Computed values

According to r2SCAN+rVV10, P2Te4O13 (P21/c) has a net magnetic moment of 0.00 μB/formula unit.
According to r2SCAN+rVV10, tetragonal Sr₂NbRuO₆ (I4/m, No. 87) has a net magnetic moment of 1.00 μB/formula unit.
At the r2SCAN+rVV10 level, monoclinic HfTaONSe₂ (P2₁, No. 4) shows a net magnetic moment of 0.00 μB/formula unit.
According to HSE06+D3, MgIn2Se4 (R-3m) has a net magnetic moment of 0.00 μB/formula unit.